{"compound": "KLa2NbO6", "space_group": "C2/m", "system": "for T = 300 K", "method": "r2SCAN meta-GGA", "κph [W m⁻¹ K⁻¹]": 3.9, "lattice thermal conductivity κ_pure of isotopically pure material [W m⁻¹ K⁻¹]": 3.9, "phonon thermal conductivity κph in grains of size 100 nm [W m⁻¹ K⁻¹]": 2.8, "lattice thermal diffusivity αL [mm²/s]": 1.8, "CV/V [MJ/(m³ K)]": 2.14, "heat-capacity-weighted mean anharmonic linewidth relative to frequency (%)": 2.4}
{"compound": "RbSbS2", "space_group": "P-1", "system": "vacant Sb site, crystallographic site 2i, (x, y, z) = (0.31, 0.42, 0.85)", "method": "HSE06 hybrid DFT", "trap level Et − Ev (-1/-3) [eV]": 1.74, "trap depth Ec − Et (-1/-3) [eV]": 0.95}
{"compound": "Cu2MgSiS4", "space_group": "I-42m", "system": "self-trapped hole polaron", "method": "r2SCAN meta-GGA", "remark": "no self-trapped carrier was found", "self-trapping energy [eV]": 0.00}
{"compound": "La3Ni7Au2", "space_group": "R-3m", "method": "r2SCAN meta-GGA", "number of 5d electrons per lanthanum atom in filled states": 2.5, "EF-referenced center of mass of the occupied La 5d partial DOS [eV]": -2.78, "number of 4f electrons per lanthanum atom in filled states": 0.3, "EF-referenced center of mass of the occupied La 4f partial DOS [eV]": -1.90, "number of 3d electrons per nickel atom in filled states": 8.9, "EF-referenced center of mass of the occupied Ni 3d partial DOS [eV]": -1.67}
{"compound": "Y4CuO7", "space_group": "C2/m", "method": "r2SCAN meta-GGA", "magnetization M [Bohr magnetons per atom]": 0.00}
{"compound": "Ga3AsSb2", "space_group": "P-4m2", "method": "DFT (PBEsol)", "lowest q = 0 optical phonon frequency ν_opt (minus sign if imaginary) [cm^-1]": 41.43, "direction-averaged lattice contribution to the thermal conductivity at 300 K [W m⁻¹ K⁻¹]": 16.75, "κL (⊥ c, 300 K) [W m⁻¹ K⁻¹]": 18.42, "c-axis κ_lat at 300 K [W m⁻¹ K⁻¹]": 13.41, "lattice thermal conductivity (κxx + κyy + κzz)/3 at 300 K with one isotope per element [W m⁻¹ K⁻¹]": 17.05}
{"compound": "Ca3Sn2O7(100) slab", "space_group": "Cmc21", "system": "O termination above Ca", "method": "r2SCAN meta-GGA", "calculated surface gap [eV]": 3.24}
{"compound": "Hf6SnBi2", "space_group": "P-6", "method": "r2SCAN+SOC", "remark": "doubtful: it includes the strain energy of another functional's geometry", "ΔE relative to the P-62m ordered structure (50% unlike pairs) [meV per atom]": 32.05}
{"compound": "La3AgSiS7", "space_group": "P63", "method": "r2SCAN meta-GGA", "electron effective mass for density of states calculations [m0]": 2.0, "effective conduction band density of states (300 K) [cm^-3]": 7.1e+19, "gap to the next-higher conduction band [eV]": 0.42, "effective mass of holes [m0]": 2.4, "density of states effective mass of holes [m0]": 3.4, "effective density of states in the valence band at 300 K [cm^-3]": 1.5e+20}
{"compound": "C6H4CuN2O10", "space_group": "C2/c", "method": "r2SCAN+rVV10", "magnetization M [Bohr magnetons per atom]": 0.04}
{"compound": "TiGe2(111)/CaMgC2O6(21-34)", "method": "r2SCAN+rVV10", "minimum atom–atom distance between film and substrate [angstrom]": 2.09, "interface dipole Δ [eV]": 0.47}
{"compound": "Sb2Te2S", "space_group": "R-3m", "system": "Te-site F", "method": "r2SCAN+rVV10 with HSE06 band edges", "trap level Et − Ev (+1/0) [eV]": 0.46, "trap depth Ec − Et (+1/0) [eV]": 0.00}
{"compound": "Nb4VS8", "space_group": "P63/mmc", "system": "neutral vacant vanadium site, V-rich chemical potentials", "method": "r2SCAN meta-GGA", "defect formation enthalpy ΔHf [eV]": 3.32}
{"compound": "(NH4)2VF5", "space_group": "Pnma", "method": "r2SCAN+U+rVV10", "first-order pressure coefficient of the electronic gap [meV/GPa]": -1.1, "calculated band gap volume deformation potential [eV]": 0.05, "calculated dE_g^dir/d ln V [eV]": -0.02, "d ln M/d ln V": 0.03, "bulk modulus (K) [GPa]": 42.4}
{"compound": "BaMg2NiGa", "space_group": "P4/mmm", "method": "r2SCAN meta-GGA", "barium site moment [μB]": 0.16, "nickel site moment [μB]": 0.22}
{"compound": "HfFe2B2", "space_group": "I4/mmm", "method": "r2SCAN meta-GGA", "remark": "metallic, and in good metals electrons carry most of the heat", "B/G ratio": 1.60, "compressional wave velocity [km s⁻¹]": 6.54, "vt [km s⁻¹]": 3.82, "mean sound speed [km s⁻¹]": 4.24, "Debye temperature TD [K]": 577, "glass limit of κ_lat [W m⁻¹ K⁻¹]": 1.7}
{"compound": "La4HfN5", "space_group": "I4", "method": "r2SCAN meta-GGA", "abs. cross section per particle volume (small sphere in water, 400–700 nm) [μm²/μm³]": 6.8, "abs. cross section per particle volume (small sphere in water, 700–1350 nm) [μm²/μm³]": 12}
{"compound": "3C-SiC", "space_group": "F-43m", "system": "C on Si's site next to O on C's site", "method": "HSE06 hybrid DFT", "μ_spin(q = +2) [μB]": 0, "μ_spin(q = +1) [μB]": 1}
{"compound": "SrBiFeNbO6", "space_group": "R3", "system": "-2.25% biaxial strain parallel to (0001), zero out-of-plane strain", "method": "PBE0-1/3", "magnetization M [Bohr magnetons per atom]": 0.40}
{"compound": "C11H18Cl3N3O3", "space_group": "Pc", "method": "r2SCAN+rVV10", "electron effective mass for density of states calculations [m0]": 9.6, "effective conduction band density of states (300 K) [cm^-3]": 7.5e+20, "gap to the next-higher conduction band [eV]": 0.00, "effective mass of holes [m0]": 12, "density of states effective mass of holes [m0]": 12, "effective density of states in the valence band at 300 K [cm^-3]": 1e+21}
{"compound": "Ga2SnBi", "space_group": "P21/m", "method": "r2SCAN+rVV10", "remark": "elastically unstable", "C11 [GPa]": 62.8, "C12 [GPa]": 45.9, "C13 [GPa]": 52.0, "C22 [GPa]": 60.0, "C23 [GPa]": 43.0, "C33 [GPa]": 53.8}
{"compound": "La2Pd4InSn3", "space_group": "P-4m2", "method": "r2SCAN meta-GGA", "unscreened Drude plasma energy [eV]": 4.41, "smallest eigenvalue of the unscreened plasma frequency tensor [eV]": 3.76, "lowest volume plasmon energy Ep [eV]": 12.35, "−ε1/ε2 at 633 nm": 0.42, "solar absorptance of an opaque sample [%]": 41, "light transmittance τv of a 10 nm layer [%]": 41}
{"compound": "Ti4NbTe8", "space_group": "C2/m", "method": "r2SCAN+rVV10", "remark": "the magnetic order is undecided", "largest atom-resolved magnetic moment [μB]": 0.93, "saturation magnetic polarisation Js [T]": 0.10, "magnitude of the spin polarization at the Fermi level [%]": 58, "energetic preference for ferromagnetism over the lowest-lying alternative ordering [meV per magnetic atom]": 4}
{"compound": "Ti2RuPdGa2", "space_group": "P-6m2", "system": "at 12 GPa", "method": "HSEsol", "lowest q = 0 optical phonon frequency ν_opt (minus sign if imaginary) [cm^-1]": 28.12}